Calculated properties

intermetallic CsAu in Pm-3m, cubic, -3.6% uniaxial strain along [001], other dimensions held; PBE (remark: doubtful); average electron effective mass 0.22 m_0